Calculations on Bi$_3$Cd$_2$Ca$_2$K$_4$Sb (space group Fmm2) with r²SCAN yield a formation energy of -0.72 eV per atom.